PBE run on In3 Ni2 (space group No. 164) finished: unit cell volume (5 atoms) = 91.35 Å³